Calculated properties

crystal, space group, case, functional, remark, result
LuTaO4, I41/a, interstitial Ta, DD-RSH-CAM, "further charges may be stable; From another starting structure this defect rearranged the whole cell, so a lower form exists, its energies are upper limits, and its levels may be wrong", transition level (5+/3+) above Ev 4.25 eV; transition level (5+/3+) below Ec 2.99 eV; transition level (3+/+) above Ev 4.73 eV; transition level (3+/+) below Ec 2.50 eV; donor level (+/0) above Ev 5.67 eV; donor level (+/0) below Ec 1.56 eV
m-hafnium(IV) oxide, -, pair made of Mg substituting for Hf and Ta substituting for Hf, PBE0, the host may rearrange around Mg_Hf–Ta_Hf(+1), transition level (+/-) above Ev 1.50 eV
Cu2ScInO4, P-3m1, Zr on Sc's site, DD-RSH-CAM, further charges may be stable, donor level (+/0) above Ev 2.82 eV; donor level (+/0) below Ec 0.07 eV
wolframite InTaO4, P2/c, interstitial Ta, DFT-HSE06, further charges may be stable, donor level (+/0) above Ev 4.55 eV; donor level (+/0) below Ec 0.75 eV
C6H7NO2S, Pc, "F on O's site, site 2a at 0.65 0.28 0.61", DFT-HSE06, -, transition level (+/-) above Ev 2.13 eV; transition level (+/-) below Ec 2.80 eV
4H-carborundum, -, pair made of P substituting for C and S substituting for C, DFT-HSE06, at or just beyond a band edge in HSE06, acceptor level (0/-) above Ev 3.24 eV; acceptor level (0/-) below Ec -0.10 eV
B1 strontium monoxide, -, Sr monovacancy, DFT-HSE06, -, double acceptor level (-/2-) above Ev 0.88 eV; double acceptor level (-/2-) below Ec 3.92 eV
CuAuSe₄, P2₁/m, "I substituting for Se, Wyckoff 2e, x = 0.65, y = 0.25, z = 0.07", DFT-HSE06, further charges may be stable, donor level (+/0) above Ev 0.47 eV; donor level (+/0) below Ec 0.02 eV
ordered Mg₀.₂₅Cd₀.₇₅S, P-43m, Cd antisite on the Mg site, DD-RSH-CAM, further charges may be stable, transition level (2+/0) above Ev 0.29 eV; transition level (2+/0) below Ec 3.09 eV
HfSiO4, I41/amd, interstitial H, DFT-HSE06, -, transition level (+/-) above Ev 4.69 eV; transition level (+/-) below Ec 2.54 eV
normal spinel dimagnesium titanate, Fd-3m, Nb substituting for Ti, DD-RSH-CAM, -, donor level (+/0) above Ev 5.66 eV; donor level (+/0) below Ec 2.64 eV; acceptor level (0/-) above Ev 6.78 eV; acceptor level (0/-) below Ec 1.52 eV
SrHfO3, Pnma, interstitial O, DFT-HSE06, -, double donor level (2+/+) above Ev 0.57 eV; double donor level (2+/+) below Ec 5.29 eV; donor level (+/0) above Ev 0.58 eV; donor level (+/0) below Ec 5.28 eV; transition level (0/2-) above Ev 2.84 eV; transition level (0/2-) below Ec 3.02 eV
Al2CS, I-42d, N on S's site, r²SCAN with HSE06 band edges, further charges may be stable, acceptor level (0/-) above Ev 0.56 eV; acceptor level (0/-) below Ec 1.97 eV
CuScHfSe₄, Imma, "F substituting for Se, on the 8i (0.24, 0.25, 0.01) site", r²SCAN with HSE06 band edges, further charges may be stable, donor level (+/0) above Ev 0.58 eV; donor level (+/0) below Ec 0.01 eV
MgBeSn2P4, I-4, "Sb on Sn's site, site 2b at 0 0 0.5", DFT-HSE06, -, donor level (+/0) above Ev 1.66 eV; donor level (+/0) below Ec 0.21 eV
LiNbO3-type magnesium titanium trioxide, -, Co substituting for Mg, r²SCAN with HSE06 band edges, further charges may be stable, triple donor level (3+/2+) above Ev 0.79 eV; triple donor level (3+/2+) below Ec 4.32 eV; double donor level (2+/+) above Ev 1.42 eV; double donor level (2+/+) below Ec 3.69 eV; donor level (+/0) above Ev 2.54 eV; donor level (+/0) below Ec 2.57 eV